Calculated properties

LAK run on tetragonal Na3PS4 finished: unit cell volume (16 atoms) = 339.8 Å³, volume per atom = 21.24 Å³
PBEsol run on AlIn5P5Sb [P3m1, trigonal] finished: unit cell volume = 311.0 Å³, number of atoms in the cell = 12
PBEsol run on BiIn4P3 [I4mm, tetragonal] finished: unit cell volume = 383.9 Å³, number of atoms in the cell = 16
PBEsol run on RuNb [Cmmm, orthorhombic] finished: unit cell volume (4 atoms) = 61.66 Å³
r²SCANh run on alpha-SnO finished: unit cell volume = 71.36 Å³, number of atoms in the cell = 4, volume per atom = 17.84 Å³
r²SCAN+rVV10 run on TaCuAg2Te4 [P-42m, tetragonal] finished: unit cell volume = 237.6 Å³, number of atoms in the cell = 8
PET-OMat-S (machine-learned potential) run on Mo3InSe3 [P63/m] finished: unit cell volume (Z = 2) = 320.9 Å³, volume per atom = 22.92 Å³
HSE06 run on Al3W8C [P422, tetragonal] finished: unit cell volume (Z = 1) = 171.2 Å³
r²SCAN run on Sc2CuAgS4 [I-42m, tetragonal] finished: unit cell volume (Z = 2) = 357.5 Å³, volume per atom = 22.34 Å³
PBE run on CsCl [F-43m, cubic] finished: unit cell volume = 476.8 Å³, number of atoms in the cell = 8, volume per atom = 59.60 Å³
r²SCAN run on Ga2RhV5 [P-4m2, tetragonal] finished: unit cell volume = 106.7 Å³, number of formula units Z = 1
PBEsol run on AlBN2 [P3m1, trigonal] finished: unit cell volume = 32.84 Å³, number of atoms in the cell = 4
PBEsol run on NbTaNa2O6 [R3, rhombohedral] finished: unit cell volume (hexagonal axes, 30 atoms) = 356.7 Å³
PBE run on CsCl-type LuHg [Pm-3m] finished: unit cell volume = 48.85 Å³, number of atoms in the cell = 2
r²SCAN+rVV10 run on Fe2Ra4S4I5 [I4/m, tetragonal] finished: unit cell volume = 1031 Å³, number of formula units Z = 2
r²SCAN+rVV10 run on Cr2BaO3I [P21/m, monoclinic] finished: unit cell volume (Z = 4) = 484.7 Å³
PET-OMAD-S (machine-learned potential) run on YGaBN3 [P3m1, trigonal] finished: unit cell volume (12 atoms) = 138.5 Å³
SCAN run on RhBiO3 [Cmcm, orthorhombic] finished: unit cell volume (Z = 4) = 243.0 Å³, volume per atom = 12.15 Å³
HSE06 run on ScPt2Ga [P4/mmm] finished: unit cell volume (Z = 1) = 64.87 Å³
r²SCAN run on Ni2MgGe2 [I4/mmm, tetragonal] finished: unit cell volume = 151.0 Å³, number of formula units Z = 2, volume per atom = 15.10 Å³
r²SCAN+rVV10 run on Sr2IrRuFe2Si4 [C222] finished: unit cell volume (Z = 2) = 348.0 Å³
r²SCAN run on Sn2CuAu2Pd3 [Pmm2, orthorhombic] finished: unit cell volume (Z = 1) = 133.0 Å³
PBE run on Ni3Zn2Al [P4/mmm] finished: unit cell volume = 72.45 Å³, number of atoms in the cell = 6, volume per atom = 12.08 Å³
EAM (force field) run on NiZr3 [Cmcm, orthorhombic] (remark: doubtful: it relaxed to a cell whose proportions differ from the given one's by over 8%) finished: unit cell volume = 308.2 Å³, number of formula units Z = 4
r²SCAN run on Pb2IF3 [C2, monoclinic] finished: unit cell volume (12 atoms) = 271.3 Å³
r²SCAN+rVV10 run on CdLiTeCl [I212121, orthorhombic] finished: unit cell volume = 435.4 Å³, number of formula units Z = 4
r²SCAN run on RhCo2W3 [P-1, triclinic] finished: unit cell volume (12 atoms) = 161.7 Å³
r²SCAN+D3(BJ)-ATM+SOC run on SrLa2Ag [P4mm] finished: unit cell volume (Z = 1) = 137.1 Å³
HSE06 run on Ag8CuSn2 [C2/m] finished: unit cell volume (Z = 2) = 399.1 Å³, volume per atom = 18.14 Å³
PBEsol run on Zr3Fe2Cu [P4/mmm] finished: unit cell volume (6 atoms) = 94.77 Å³
r²SCANh run on HgAuCs [P4/nmm, tetragonal] finished: unit cell volume = 214.3 Å³, number of atoms in the cell = 6, volume per atom = 35.72 Å³
PBE+rVV10L run on fcc Ni finished: unit cell volume = 42.96 Å³, number of atoms in the cell = 4